Calculated properties

1. La2MgO2 (I4/mmm): DFT-PBEsol compression modulus 43 GPa
2. C4H11NO2 (P21/c): r²SCAN+rVV10 compression modulus 15 GPa
3. MgAg2GeS4 (I-4): PET-MAD-S 1.6 (machine-learned potential) compression modulus 55 GPa
4. Y2Co3Ru3B4 (#10): DFT-r2SCAN compression modulus 211 GPa
5. C16H12K2O6 (#14): r²SCAN+rVV10 compression modulus 24 GPa
6. TiPt5P (#123): DFT-HSE06 compression modulus 248 GPa
7. La2Pd4SnGe3 (#115): DFT-r2SCAN compression modulus 112 GPa
8. CsHf10RhZn3Bi4 (#99): r²SCAN+rVV10 compression modulus 61 GPa
9. Mo2Si (#140): DFT-r2SCAN compression modulus 260 GPa
10. Ti2Al2C (#164): r²SCAN+D4 compression modulus 134 GPa
11. Cd5Mn2Fe8Ga6S28 (#1): DFT-r2SCAN compression modulus 39 GPa
12. Sm3GaO6 (#36): DFT-r2SCAN compression modulus 145 GPa
13. Ti4Ir3Cu (#69): DFT-r2SCAN compression modulus 216 GPa
14. Rb3WO3F3 (#146): HISS compression modulus 33 GPa
15. Sr5Ag2O8 (Immm): DFT-r2SCAN compression modulus 79 GPa
16. Ti2RhGa3 (P63/mmc): DFT-r2SCAN compression modulus 135 GPa
17. Ba3MoN3 (#176): r²SCAN+rVV10 compression modulus 46 GPa
18. AgInSTe (I212121): MACE-MPA-0 (machine-learned potential) compression modulus 40 GPa
19. Ca3Be2As2S2 (#166): r²SCAN+rVV10 compression modulus 70 GPa
20. Ti16GaSi31 (#5): DFT-r2SCAN compression modulus 148 GPa
21. Pt2SnBi3 (#6): r²SCAN+rVV10 compression modulus 96 GPa
22. Ti4TaN5 (C2/m): DFT-r2SCAN compression modulus 302 GPa
23. Sr2ScO3Cl (P-421m): r²SCAN+rVV10 compression modulus 84 GPa
24. Y12Co6Te (Im-3): DFT-r2SCAN compression modulus 52 GPa